formula	space group	theory	volume of the conventional unit cell [Å³]	number of atoms in the cell
Ag10S11Si3	P-1	HSE06	1014	48